Simulation summary

Calculations on Sr3Ag2O5 [Immm] with r2SCAN yield an average volume of silver atoms by Bader partitioning of 16.8 Å³, an average volume of strontium atoms by Bader partitioning of 16.4 Å³ and an average volume of oxygen atoms by Bader partitioning of 14.1 Å³.
Calculations on Au6Zn2Ga [C2/m] with r2SCAN yield an average volume of gold atoms by Bader partitioning of 19.2 Å³, an average volume of zinc atoms by Bader partitioning of 11.6 Å³ and an average volume of gallium atoms by Bader partitioning of 12.3 Å³.
With r2SCAN, we obtain for MgZnSnF6 [P312] an average volume of magnesium atoms by Bader partitioning of 4.5 Å³, an average volume of zinc atoms by Bader partitioning of 8.6 Å³, an average volume of tin atoms by Bader partitioning of 20.1 Å³ and an average volume of fluorine atoms by Bader partitioning of 15.1 Å³.
Calculations on La2Au3ZnAl4 [P-4m2] with r2SCAN yield an average volume of lanthanum atoms by Bader partitioning of 22.4 Å³, an average volume of gold atoms by Bader partitioning of 33.3 Å³, an average volume of zinc atoms by Bader partitioning of 20.5 Å³ and an average volume of aluminum atoms by Bader partitioning of 10.2 Å³.
Calculations on monoclinic Y2MgMnO6 [C2/m] with r²SCAN+U yield an average volume of yttrium atoms by Bader partitioning of 12.5 Å³, an average volume of magnesium atoms by Bader partitioning of 4.2 Å³, an average volume of manganese atoms by Bader partitioning of 6.4 Å³ and an average volume of oxygen atoms by Bader partitioning of 12.2 Å³.
With r²SCAN+rVV10, we obtain for C8H6S2 [P21/c] an average volume of carbon atoms by Bader partitioning of 11.5 Å³, an average volume of hydrogen atoms by Bader partitioning of 6.5 Å³ and an average volume of sulfur atoms by Bader partitioning of 25.9 Å³.
With r2SCAN, we obtain for monoclinic Sr2Pd6InSi [C2/m] an average volume of strontium atoms by Bader partitioning of 20.0 Å³, an average volume of palladium atoms by Bader partitioning of 23.4 Å³, an average volume of indium atoms by Bader partitioning of 22.2 Å³ and an average volume of silicon atoms by Bader partitioning of 12.6 Å³.
With r2SCAN, we obtain for Na2Cr3NbSe8 [P2/m] an average volume of sodium atoms by Bader partitioning of 9.9 Å³, an average volume of chromium atoms by Bader partitioning of 10.6 Å³, an average volume of niobium atoms by Bader partitioning of 13.0 Å³ and an average volume of selenium atoms by Bader partitioning of 32.5 Å³.
Calculations on monoclinic La12Co5Ir [C2/m] with r²SCAN+rVV10 yield an average volume of lanthanum atoms by Bader partitioning of 32.3 Å³, an average volume of cobalt atoms by Bader partitioning of 25.1 Å³ and an average volume of iridium atoms by Bader partitioning of 33.5 Å³.
With r²SCAN+rVV10, we obtain for tetragonal ZrInBi [P4/nmm] an average volume of zirconium atoms by Bader partitioning of 18.2 Å³, an average volume of indium atoms by Bader partitioning of 26.3 Å³ and an average volume of bismuth atoms by Bader partitioning of 32.3 Å³.
Calculations on rhombohedral Sr2Pd6AlAs [R-3m] with r2SCAN yield an average volume of strontium atoms by Bader partitioning of 20.4 Å³, an average volume of palladium atoms by Bader partitioning of 24.1 Å³, an average volume of aluminum atoms by Bader partitioning of 7.2 Å³ and an average volume of arsenic atoms by Bader partitioning of 18.3 Å³.
Calculations on orthorhombic MgCu5Au7 [Imm2] with r2SCAN yield an average volume of magnesium atoms by Bader partitioning of 6.6 Å³, an average volume of copper atoms by Bader partitioning of 11.2 Å³ and an average volume of gold atoms by Bader partitioning of 20.3 Å³.